Cu$_{5}$Pt$_{4}$Ni$_{2}$ [No. 10] | r2SCAN | net spin moment: 0.00 μB/atom
BiAu$_{9}$Ca$_{2}$ [No. 166] | r2SCAN | computed bandgap energy: 0.00 eV
ordered Ga$_{0.25}$Al$_{0.75}$N [No. 8] | r2SCAN+rVV10 | formation energy per atom: -1.43 eV/atom
Sn$_{4}$ZnNi$_{3}$La$_{2}$ [No. 115] | r2SCAN | free-carrier plasma frequency: 4.32 eV | rms Fermi velocity ⟨v_F²⟩^(1/2): 5.66 ×10⁵ m/s | ρ·λ: 15.8 ×10⁻¹⁶ Ω m² | smallest intraband plasma frequency: 3.40 eV | maximum plasma frequency: 4.72 eV | ρλ product along the best axis: 13.1 ×10⁻¹⁶ Ω m²
ordered Mg$_{0.25}$Zn$_{0.75}$O [No. 8], thulium-for-zinc substitution (Tm$_{\mathrm{Zn}}$), Wyckoff position 2a (0.25, 0, 0.91) | r2SCAN with HSE06 band edges (remark: 4f levels left out) | (0/+) charge transition level above the VBM: 3.02 eV | (0/+) charge transition level below the CBM: 0.05 eV
Ga$_{7}$Cu$_{5}$Sr [No. 44] | r2SCAN | ⟨V$_{Bader}$⟩(Sr): 16.8 Å³ | ⟨V$_{Bader}$⟩(Cu): 13.7 Å³ | ⟨V$_{Bader}$⟩(Ga): 16.2 Å³
Pd$_{3}$Mg$_{2}$Ca$_{3}$ [No. 193] | r2SCAN | ρ × λ (worst axis): 26.0 ×10⁻¹⁶ Ω m²
Be$_{2}$SrF$_{6}$ [No. 15] | r2SCAN | Be NQCC (absolute value): 0.401 MHz | highest nuclear quadrupole resonance frequency of beryllium: 0.211 MHz
Zr$_{3}$O [No. 182] | r2SCAN (remark: doubtful: the k-mesh, or the interpolation on it, may be too coarse) | room-temperature resistivity: 120.8 μΩ cm
GaCoFeGe [No. 216] | r2SCAN | free-carrier plasma frequency: 3.85 eV | rms Fermi velocity ⟨v_F²⟩^(1/2): 4.96 ×10⁵ m/s | ρ·λ: 17.9 ×10⁻¹⁶ Ω m²
Zr$_{2}$UTl$_{2}$Se$_{6}$ [No. 12] | r2SCAN+rVV10 | computed bandgap energy: 0.00 eV
Hg$_{2}$P$_{3}$Cl [No. 15], 600 K | r2SCAN | frequency at which the normalised accumulated lattice thermal conductivity reaches 50%: 42 cm^-1 | frequency at which the normalised accumulated lattice thermal conductivity reaches 90%: 257 cm^-1